- Ag2HgSiSeTe3 (space group Cm): r2SCAN hole effective mass (harmonic mean over directions) 0.190 m_0, shear modulus (VRH average) 11.25 GPa, Hill-averaged Young's modulus 30.48 GPa, Hill-averaged Poisson ratio 0.354, longitudinal wave speed cL in a polycrystal 2.825 km/s, transverse wave speed cT in a polycrystalline solid 1.342 km/s
- Ca2Ti2SnO8 (space group C2/m): vdW-DF2 hole effective mass (harmonic mean over directions) 2.561 m_0
- monoclinic Sr2Zr3O8 (space group C2/m), at p = 12 GPa: PBEsol hole effective mass (harmonic mean over directions) 1.866 m_0
- tetragonal ordered Sr3Sn0.5Si0.5O (space group P4/mmm), 1/1 SL: HSE06 (remark: doubtful: the gap is so narrow that the bands may be inverted) hole effective mass (harmonic mean over directions) 0.059 m_0
- orthorhombic Cs2GeClBr3 (space group Immm), -3% biaxial strain parallel to (001), zero out-of-plane strain: SCAN+rVV10 hole effective mass (harmonic mean over directions) 0.118 m_0, total energy per atom referenced to zero strain 13.17 meV atom⁻¹, average in-plane stress (tensile positive) -2.030 GPa
- monoclinic ordered Sr2CaSn0.5Ge0.5Te4 (space group C2/m): PBEsol (remark: doubtful) hole effective mass (harmonic mean over directions) 1.385 m_0
- CuSnBiSe3 (space group P21/m): BEEF-vdW hole effective mass (harmonic mean over directions) 0.345 m_0
- cubic CaSc2O4 (space group Fd-3m): MS0 hole effective mass (harmonic mean over directions) 1.635 m_0
- orthorhombic ordered La2Se1.5S1.5 (space group Pmc21): PBEsol hole effective mass (harmonic mean over directions) 0.623 m_0, shear modulus (VRH average) 32.99 GPa, Hill-averaged Young's modulus 85.55 GPa, highest Gamma-point phonon wavenumber of the calculated cell 274.0 cm^-1, enthalpy of mixing ΔH_mix from the Pnma end members La2S3 and La2Se3 12.51 meV atom⁻¹, Hill-averaged Poisson ratio 0.297
- C20H24N4O10 (space group P-1), at 1.5 GPa: HSE06+D3 (remark: doubtful) hole effective mass (harmonic mean over directions) 4.693 m_0
- monoclinic C6H3Cl3 (space group C2/c), at p = 1 GPa: LDA hole effective mass (harmonic mean over directions) 1.727 m_0
- tetragonal ordered AgBr0.2I0.8 (space group I4/mmm): r2SCAN hole effective mass (harmonic mean over directions) 0.535 m_0